DFT results

- BaSn2S3 [P21/m]: r²SCAN+rVV10 isochoric heat capacity (50 K) 58.2 J/(mol K), isochoric heat capacity (100 K) 102.6 J/(mol K), isochoric heat capacity (200 K) 133.2 J/(mol K), isochoric heat capacity (298 K) 141.6 J/(mol K), isochoric heat capacity (600 K) 147.6 J/(mol K), isochoric heat capacity (1000 K) 148.8 J/(mol K)
- ZnCd<sub>4</sub>O<sub>5</sub> [I4]: r2SCAN isochoric heat capacity (50 K) 54 J/(mol K), isochoric heat capacity (100 K) 123 J/(mol K), isochoric heat capacity (200 K) 194 J/(mol K), isochoric heat capacity (298 K) 220 J/(mol K), isochoric heat capacity (600 K) 241 J/(mol K), isochoric heat capacity (1000 K) 246 J/(mol K)
- Mn<sub>5</sub>Sr<sub>5</sub>O<sub>13</sub> [P4/m]: r²SCAN+U isochoric heat capacity (50 K) 67 J/(mol K), isochoric heat capacity (100 K) 202 J/(mol K), isochoric heat capacity (200 K) 382 J/(mol K), isochoric heat capacity (298 K) 465 J/(mol K), isochoric heat capacity (600 K) 540 J/(mol K), isochoric heat capacity (1000 K) 561 J/(mol K)
- TiNF [Pmmn]: r²SCAN+rVV10 isochoric heat capacity (50 K) 6.0 J/(mol K), isochoric heat capacity (100 K) 21.0 J/(mol K), isochoric heat capacity (200 K) 43.8 J/(mol K), isochoric heat capacity (298 K) 56.1 J/(mol K), isochoric heat capacity (600 K) 69.0 J/(mol K), isochoric heat capacity (1000 K) 72.6 J/(mol K)
- ZrCa<sub>6</sub>Se<sub>8</sub> [Fm-3m]: r²SCAN+rVV10 isochoric heat capacity (50 K) 112 J/(mol K), isochoric heat capacity (100 K) 250 J/(mol K), isochoric heat capacity (200 K) 334 J/(mol K), isochoric heat capacity (298 K) 356 J/(mol K), isochoric heat capacity (600 K) 369 J/(mol K), isochoric heat capacity (1000 K) 372 J/(mol K)
- Bi<sub>2</sub>MgO<sub>6</sub> (magnesium bismuthate) [P4<sub>2</sub>/mnm]: r2SCAN isochoric heat capacity (50 K) 27.9 J/(mol K), isochoric heat capacity (100 K) 72.9 J/(mol K), isochoric heat capacity (200 K) 138.6 J/(mol K), isochoric heat capacity (298 K) 173.7 J/(mol K), isochoric heat capacity (600 K) 208.8 J/(mol K), isochoric heat capacity (1000 K) 218.7 J/(mol K)
- mullite-type Mn<sub>2</sub>NdO<sub>5</sub>: r²SCAN+U isochoric heat capacity (50 K) 15.2 J/(mol K), isochoric heat capacity (100 K) 49.6 J/(mol K), isochoric heat capacity (200 K) 112.8 J/(mol K), isochoric heat capacity (298 K) 148.8 J/(mol K), isochoric heat capacity (600 K) 184.0 J/(mol K), isochoric heat capacity (1000 K) 193.6 J/(mol K)
- Al<sub>3</sub>LaCaO<sub>7</sub> [Cmm2]: r2SCAN isochoric heat capacity (50 K) 31 J/(mol K), isochoric heat capacity (100 K) 86 J/(mol K), isochoric heat capacity (200 K) 164 J/(mol K), isochoric heat capacity (298 K) 211 J/(mol K), isochoric heat capacity (600 K) 269 J/(mol K), isochoric heat capacity (1000 K) 288 J/(mol K)
- MnGeSe3 [R-3]: r²SCAN+rVV10 isochoric heat capacity (50 K) 45.5 J/(mol K), isochoric heat capacity (100 K) 85.0 J/(mol K), isochoric heat capacity (200 K) 111.5 J/(mol K), isochoric heat capacity (298 K) 118.5 J/(mol K), isochoric heat capacity (600 K) 123.0 J/(mol K), isochoric heat capacity (1000 K) 124.0 J/(mol K)
- CoYGe [Pnma]: r2SCAN isochoric heat capacity (50 K) 19.2 J/(mol K), isochoric heat capacity (100 K) 48.6 J/(mol K), isochoric heat capacity (200 K) 66.6 J/(mol K), isochoric heat capacity (298 K) 70.8 J/(mol K), isochoric heat capacity (600 K) 73.8 J/(mol K), isochoric heat capacity (1000 K) 74.4 J/(mol K)
- BiB<sub>2</sub>O<sub>5</sub>H [P3<sub>1</sub>]: r2SCAN isochoric heat capacity (50 K) 22.5 J/(mol K), isochoric heat capacity (100 K) 47.7 J/(mol K), isochoric heat capacity (200 K) 89.1 J/(mol K), isochoric heat capacity (298 K) 122.4 J/(mol K), isochoric heat capacity (600 K) 179.1 J/(mol K), isochoric heat capacity (1000 K) 201.6 J/(mol K)
- Nb3B4 [Immm]: r2SCAN isochoric heat capacity (50 K) 7.0 J/(mol K), isochoric heat capacity (100 K) 36.4 J/(mol K), isochoric heat capacity (200 K) 88.2 J/(mol K), isochoric heat capacity (298 K) 121.1 J/(mol K), isochoric heat capacity (600 K) 157.5 J/(mol K), isochoric heat capacity (1000 K) 168.0 J/(mol K)
- CaScO<sub>4</sub>B [Pnma]: r2SCAN isochoric heat capacity (50 K) 12.6 J/(mol K), isochoric heat capacity (100 K) 44.1 J/(mol K), isochoric heat capacity (200 K) 92.4 J/(mol K), isochoric heat capacity (298 K) 119.0 J/(mol K), isochoric heat capacity (600 K) 152.6 J/(mol K), isochoric heat capacity (1000 K) 165.2 J/(mol K)
- H<sub>2</sub>S (hydrogen sulphide) [Pbcm]: r²SCAN+rVV10 isochoric heat capacity (50 K) 15.0 J/(mol K), isochoric heat capacity (100 K) 26.4 J/(mol K), isochoric heat capacity (200 K) 39.0 J/(mol K), isochoric heat capacity (298 K) 45.0 J/(mol K), isochoric heat capacity (600 K) 54.0 J/(mol K), isochoric heat capacity (1000 K) 61.8 J/(mol K)
- Sr3In2As4 [Pnnm]: r²SCAN+rVV10 isochoric heat capacity (50 K) 91.8 J/(mol K), isochoric heat capacity (100 K) 168.3 J/(mol K), isochoric heat capacity (200 K) 207.9 J/(mol K), isochoric heat capacity (298 K) 216.9 J/(mol K), isochoric heat capacity (600 K) 222.3 J/(mol K), isochoric heat capacity (1000 K) 224.1 J/(mol K)
- AgBa<sub>2</sub>TeO<sub>6</sub> [I4/m]: r2SCAN isochoric heat capacity (50 K) 54 J/(mol K), isochoric heat capacity (100 K) 112 J/(mol K), isochoric heat capacity (200 K) 177 J/(mol K), isochoric heat capacity (298 K) 207 J/(mol K), isochoric heat capacity (600 K) 237 J/(mol K), isochoric heat capacity (1000 K) 245 J/(mol K)
- BSeF [R3m]: r²SCAN+rVV10 isochoric heat capacity (50 K) 12.6 J/(mol K), isochoric heat capacity (100 K) 27.9 J/(mol K), isochoric heat capacity (200 K) 45.9 J/(mol K), isochoric heat capacity (298 K) 55.2 J/(mol K), isochoric heat capacity (600 K) 67.2 J/(mol K), isochoric heat capacity (1000 K) 71.7 J/(mol K)
- Li<sub>2</sub>TeO<sub>4</sub> (lithium tellurate) [P4<sub>1</sub>22]: r2SCAN isochoric heat capacity (50 K) 11.9 J/(mol K), isochoric heat capacity (100 K) 39.9 J/(mol K), isochoric heat capacity (200 K) 93.8 J/(mol K), isochoric heat capacity (298 K) 125.3 J/(mol K), isochoric heat capacity (600 K) 158.9 J/(mol K), isochoric heat capacity (1000 K) 168.7 J/(mol K)
- In<sub>2</sub>S<sub>3</sub> (indium sulphide) [P6<sub>1</sub>]: r²SCAN+rVV10 isochoric heat capacity (50 K) 37.0 J/(mol K), isochoric heat capacity (100 K) 69.5 J/(mol K), isochoric heat capacity (200 K) 103.0 J/(mol K), isochoric heat capacity (298 K) 114.0 J/(mol K), isochoric heat capacity (600 K) 122.0 J/(mol K), isochoric heat capacity (1000 K) 123.5 J/(mol K); vs lab value: In2S3 (I41/amd): heat capacity 118 J/(mol K) (298.15 K)
- In<sub>2</sub>MnSe<sub>3</sub>S [P1]: r²SCAN+rVV10 isochoric heat capacity (50 K) 64.4 J/(mol K), isochoric heat capacity (100 K) 116.2 J/(mol K), isochoric heat capacity (200 K) 154.0 J/(mol K), isochoric heat capacity (298 K) 164.5 J/(mol K), isochoric heat capacity (600 K) 172.2 J/(mol K), isochoric heat capacity (1000 K) 173.6 J/(mol K)
- RhLiS<sub>4</sub> [P2<sub>1</sub>/c]: r2SCAN isochoric heat capacity (50 K) 15.0 J/(mol K), isochoric heat capacity (100 K) 54.6 J/(mol K), isochoric heat capacity (200 K) 106.8 J/(mol K), isochoric heat capacity (298 K) 127.2 J/(mol K), isochoric heat capacity (600 K) 143.4 J/(mol K), isochoric heat capacity (1000 K) 147.6 J/(mol K)
- Al<sub>2</sub>Fe<sub>3</sub>Si<sub>3</sub> [P-1]: r2SCAN isochoric heat capacity (50 K) 11.2 J/(mol K), isochoric heat capacity (100 K) 58.4 J/(mol K), isochoric heat capacity (200 K) 132.8 J/(mol K), isochoric heat capacity (298 K) 164.0 J/(mol K), isochoric heat capacity (600 K) 189.6 J/(mol K), isochoric heat capacity (1000 K) 196.0 J/(mol K)
- NiNbB [Cmcm]: r2SCAN isochoric heat capacity (50 K) 8.4 J/(mol K), isochoric heat capacity (100 K) 27.9 J/(mol K), isochoric heat capacity (200 K) 48.6 J/(mol K), isochoric heat capacity (298 K) 58.8 J/(mol K), isochoric heat capacity (600 K) 69.9 J/(mol K), isochoric heat capacity (1000 K) 72.9 J/(mol K)
- TcLi<sub>5</sub>O<sub>6</sub> [C2/m]: r2SCAN isochoric heat capacity (50 K) 13 J/(mol K), isochoric heat capacity (100 K) 62 J/(mol K), isochoric heat capacity (200 K) 166 J/(mol K), isochoric heat capacity (298 K) 221 J/(mol K), isochoric heat capacity (600 K) 276 J/(mol K), isochoric heat capacity (1000 K) 290 J/(mol K)